{"compound": "cubic SnPtSe", "space_group": "P2_13, no. 198", "method": "r²SCAN", "minimum Pt–Se interatomic distance [Å]": 2.61, "minimum Pt–Sn interatomic distance [Å]": 2.64}
{"compound": "Pu4PI5", "space_group": "C2/m", "method": "r2SCAN+rVV10", "minimum Pu–P interatomic distance [Å]": 2.81, "minimum Pu–I interatomic distance [Å]": 3.17}
{"compound": "orthorhombic BiAu5Ba6", "space_group": "Immm, no. 71", "method": "r²SCAN", "minimum Ba–Au interatomic distance [Å]": 3.45, "minimum Ba–Bi interatomic distance [Å]": 3.55}
{"compound": "cubic Fr2LiCmBr6", "space_group": "Fm-3m, no. 225", "method": "r2SCAN+rVV10", "minimum Li–Br interatomic distance [Å]": 2.72, "shortest Cm–Br bond length [Å]": 2.84, "minimum Fr–Br interatomic distance [Å]": 3.93}
{"compound": "tetragonal MoTi2Si2", "space_group": "P4/mbm, no. 127", "method": "r²SCAN", "smallest silicon–silicon separation d_min [Å]": 2.37, "minimum Ti–Si interatomic distance [Å]": 2.53, "minimum Mo–Si interatomic distance [Å]": 2.56}
{"compound": "orthorhombic Pb6MoO12B2", "space_group": "Cmcm, no. 63", "method": "r2SCAN+rVV10", "minimum B–O interatomic distance [Å]": 1.37, "minimum Mo–O interatomic distance [Å]": 1.77, "minimum Pb–O interatomic distance [Å]": 2.18}
{"compound": "trigonal TiZrSc", "space_group": "P-3m1, no. 164", "method": "r²SCAN", "smallest titanium–titanium separation d_min [Å]": 2.84, "minimum Zr–Ti interatomic distance [Å]": 3.01, "smallest scandium–scandium separation d_min [Å]": 3.16}
{"compound": "cubic AlIrRhFe", "space_group": "F-43m, no. 216", "method": "r²SCAN", "minimum Fe–Ir interatomic distance [Å]": 2.59, "minimum Fe–Rh interatomic distance [Å]": 2.59, "minimum Rh–Al interatomic distance [Å]": 2.59}
{"compound": "tetragonal NpCs2Cl4F2", "space_group": "I4/mmm, no. 139", "method": "r2SCAN+U", "minimum Np–F interatomic distance [Å]": 2.09, "minimum Np–Cl interatomic distance [Å]": 2.66, "minimum Cs–Cl interatomic distance [Å]": 3.67}
{"compound": "monoclinic Ga2Ca3Sb4", "space_group": "C2/c, no. 15", "method": "r2SCAN+rVV10", "minimum Ga–Sb interatomic distance [Å]": 2.62, "minimum Ca–Sb interatomic distance [Å]": 3.07}
{"compound": "tetragonal AgPd5Ba8", "space_group": "I-4, no. 82", "method": "r²SCAN", "minimum Ba–Pd interatomic distance [Å]": 3.16, "minimum Ba–Ag interatomic distance [Å]": 3.32}
{"compound": "Ta4Mn2N", "space_group": "Fd-3m", "method": "r²SCAN", "minimum Ta–N interatomic distance [Å]": 2.19, "minimum Ta–Mn interatomic distance [Å]": 2.53}
{"compound": "Hf6Ni7Al16", "space_group": "Fm-3m", "method": "r²SCAN", "minimum Ni–Al interatomic distance [Å]": 2.44, "minimum Hf–Al interatomic distance [Å]": 2.82}
{"compound": "orthorhombic Eu2Si", "space_group": "Pnma, no. 62", "method": "r²SCAN", "minimum Eu–Si interatomic distance [Å]": 3.05}
{"compound": "Li2CeAcSe4", "space_group": "P2/m", "method": "r2SCAN+rVV10", "minimum Li–Se interatomic distance [Å]": 2.88, "minimum Ce–Se interatomic distance [Å]": 2.98, "minimum Ac–Se interatomic distance [Å]": 3.07}
{"compound": "orthorhombic Pt3Co2Fe", "space_group": "Cmmm, no. 65", "method": "r²SCAN", "smallest cobalt–cobalt separation d_min [Å]": 2.60, "minimum Fe–Co interatomic distance [Å]": 2.62, "minimum Fe–Pt interatomic distance [Å]": 2.62, "minimum Co–Pt interatomic distance [Å]": 2.63}
{"compound": "tetragonal ZnLi2At4", "space_group": "I-42m, no. 121", "method": "r2SCAN+rVV10", "minimum Zn–At interatomic distance [Å]": 2.72, "minimum Li–At interatomic distance [Å]": 2.83}
{"compound": "orthorhombic AgCaSrSi3", "space_group": "Fmmm, no. 69", "method": "r²SCAN", "smallest silicon–silicon separation d_min [Å]": 2.32, "minimum Ag–Si interatomic distance [Å]": 2.48, "minimum Ca–Si interatomic distance [Å]": 3.20, "minimum Sr–Ag interatomic distance [Å]": 3.31}
{"compound": "LuHCl2", "space_group": "P63/mmc", "method": "r2SCAN+rVV10", "minimum Lu–H interatomic distance [Å]": 2.09, "minimum Lu–Cl interatomic distance [Å]": 2.72}
{"compound": "Sr2ZnRhO5", "space_group": "Cmc21", "method": "r²SCAN", "minimum Zn–O interatomic distance [Å]": 1.87, "minimum Rh–O interatomic distance [Å]": 1.98, "minimum Sr–O interatomic distance [Å]": 2.45}
{"compound": "MgZn6V12O24", "space_group": "P1", "method": "r2SCAN+U", "minimum Zn–O interatomic distance [Å]": 1.89, "minimum V–O interatomic distance [Å]": 1.94, "minimum Mg–O interatomic distance [Å]": 2.06}
{"compound": "monoclinic Np3TlNa2Se6", "space_group": "C2/m, no. 12", "method": "r2SCAN+rVV10", "minimum Np–Se interatomic distance [Å]": 2.91, "minimum Na–Se interatomic distance [Å]": 3.11, "minimum Tl–Se interatomic distance [Å]": 3.18}
{"compound": "Sr2Cu2US5", "space_group": "C2/m", "method": "r²SCAN", "minimum Cu–S interatomic distance [Å]": 2.30, "minimum U–S interatomic distance [Å]": 2.68, "minimum Sr–S interatomic distance [Å]": 2.96}
{"compound": "Na8UO6", "space_group": "R-3", "method": "r2SCAN+rVV10", "minimum U–O interatomic distance [Å]": 2.11, "minimum Na–O interatomic distance [Å]": 2.31}
{"compound": "orthorhombic ZnRh3Y4", "space_group": "Pmmm, no. 47", "method": "r²SCAN", "minimum Y–Rh interatomic distance [Å]": 2.93, "minimum Y–Zn interatomic distance [Å]": 2.99}
{"compound": "orthorhombic ZnCo2Ti6", "space_group": "Immm, no. 71", "method": "r²SCAN", "minimum Ti–Co interatomic distance [Å]": 2.30, "minimum Ti–Zn interatomic distance [Å]": 2.64}
{"compound": "La2Co3CuGe4", "space_group": "P-4m2", "method": "r²SCAN", "minimum Co–Ge interatomic distance [Å]": 2.37, "minimum Cu–Ge interatomic distance [Å]": 2.42, "minimum La–Ge interatomic distance [Å]": 3.24}
{"compound": "CsHgSiTe3", "space_group": "C2/m", "method": "r2SCAN+rVV10", "smallest silicon–silicon separation d_min [Å]": 2.34, "minimum Si–Te interatomic distance [Å]": 2.48, "minimum Hg–Te interatomic distance [Å]": 2.72, "minimum Cs–Te interatomic distance [Å]": 3.73}
{"compound": "orthorhombic AlMnKF6", "space_group": "Pnma, no. 62", "method": "r2SCAN+U", "minimum Al–F interatomic distance [Å]": 1.80, "minimum Mn–F interatomic distance [Å]": 2.03, "minimum K–F interatomic distance [Å]": 2.67}
{"compound": "monoclinic CaSr2BaS4", "space_group": "P2/m, no. 10", "method": "r2SCAN+rVV10", "minimum Sr–S interatomic distance [Å]": 2.96, "minimum Ca–S interatomic distance [Å]": 2.97, "minimum Ba–S interatomic distance [Å]": 3.08}
{"compound": "monoclinic Sr2MnV2O9H", "space_group": "P2_1, no. 4", "method": "r2SCAN+U", "minimum O–H interatomic distance [Å]": 1.01, "minimum V–O interatomic distance [Å]": 1.66, "minimum Mn–O interatomic distance [Å]": 1.92, "minimum Sr–O interatomic distance [Å]": 2.53}
{"compound": "monoclinic C4H8ClN3O", "space_group": "P2_1/c, no. 14", "method": "r2SCAN+rVV10", "minimum H–N interatomic distance [Å]": 1.02, "minimum C–H interatomic distance [Å]": 1.09, "minimum C–O interatomic distance [Å]": 1.21, "minimum C–N interatomic distance [Å]": 1.31, "minimum H–Cl interatomic distance [Å]": 2.14}